Ti and Zr on each other's sites in Zr3Ti2Ga3 (P63/mcm) (charge: 0) was studied in r²SCAN, where its formation energy of a pair of neighbouring anti-site defects equals 0.52 eV.
monoclinic Fe₂S₃N (Pm) was studied in HSE12s, where its largest on-site spin moment equals 1.284 μB.
Pd9Ga2Bi (P4/mmm) was studied in r²SCAN, where its ρλ figure of merit along the worst transport axis equals 17.5 ×10⁻¹⁶ Ω m².
Within r²SCAN, rhombohedral SrIrInSn (R3m) is found to have an electric field gradient (EFG) Vzz at strontium nuclei of -5.37 ×10²¹ V/m², an electric field gradient asymmetry η at the strontium nucleus of 0.00, a magnitude of the Sr quadrupole coupling constant of 39.6 MHz, a highest Sr NQR frequency of 6.60 MHz, an electric field gradient (EFG) Vzz at indium nuclei of 9.73 ×10²¹ V/m² and an electric field gradient asymmetry η at the indium nucleus of 0.00.
Within r²SCAN, monoclinic Tl₂CuPu₃O₁₂ (C2/m) is found to have a size of the spin moment per copper atom with spin-orbit interaction included of 0.54 μB.
Within r²SCAN, tetragonal K₄PuF₁₀ (I4/m) is found to have a closest Pu–F contact distance of 2.16 Å and a closest K–F contact distance of 2.61 Å.
orthorhombic yttrium orthochromite (Pnma) (at T = 300 K) was studied in r²SCAN+U, where its frequency at which the normalised accumulated lattice thermal conductivity for 100 nm crystallites reaches 50% equals 97 cm-1 and its frequency at which the normalised accumulated lattice thermal conductivity for 100 nm crystallites reaches 90% equals 294 cm-1.
triclinic C₉H₁₃N₅S₂ (P1̄) was studied in r²SCAN+rVV10, where its C24 equals 1.6 GPa, its C25 equals 1.7 GPa, its C26 equals -2.1 GPa, its C34 equals -0.6 GPa, its C35 equals 4.9 GPa and its C36 equals 1.4 GPa.
Within r²SCAN, tetragonal BaCu₂Ge₂ (P4/nmm) is found to have an imaginary part of the dielectric constant due to interband transitions at 0.5 eV of 44, an imaginary part of the dielectric constant due to interband transitions at 0.75 eV of 25, an imaginary part of the dielectric constant due to interband transitions at 1 eV of 21, an imaginary part of the dielectric constant due to interband transitions at 1.25 eV of 20, an imaginary part of the dielectric constant due to interband transitions at 1.5 eV of 17 and an imaginary part of the dielectric constant due to interband transitions at 2 eV of 8.7.
Ca3SnN (Pm-3m) was studied in r²SCAN, where its enthalpy of formation equals -0.95 eV/atom.
Within r²SCAN, Ti4Rh7Si6 (Im-3m) (remark: metallic, and in good metals electrons carry most of the heat) is found to have a ratio of bulk to shear moduli (K/G) of 2.09, a compressional wave velocity of 6.75 km/s, a transverse sound velocity of 3.64 km/s, an average sound velocity of 4.07 km/s, a TD of 501 K and a minimum lattice thermal conductivity of 1.3 W/mK.
Within r²SCAN, Ag5Cu3F12 (P-62m) is found to have a magnetic moment on the copper atom of 0.91 μB.
perovskite CaMoO₃ was studied in HSE06, where its largest atomic magnetic moment equals 0.98 μB, its μ_0M_s equals 0.00 T and its energy gain of the FM state over the most stable alternative spin configuration equals -106 meV per magnetic atom.
Within r²SCAN with HSE06 band edges, the Mo self-interstitial in alpha-dibismuth trimolybdenum dodecaoxide (remark: further charges may be stable) is found to have an E_ZPL (electron capture, initial charge +6) of 2.22 eV, a structural relaxation energy after a defect of charge +6 captures an electron of 0.92 eV, an average phonon energy for electron capture in charge state +6 of 33 meV, a lower bound on the HR factor for electron capture at charge +6 of 27.7, a classical activation energy for non-radiative electron capture by a centre of charge +6 of 0.47 eV and a luminescence band maximum for radiative capture of an electron by the defect with charge +6 of 1.31 eV.
Within HSE06, orthorhombic Mn₂FeSn₃ (Cmmm) is found to have a calculated band gap Eg of 0.00 eV.
Within r²SCAN, a substitutionally disordered alloy of Hf₃.₇₅Sc₁.₂₅Ga₃ (P6₃/mcm) is found to have an enthalpy of formation of -0.52 eV/atom.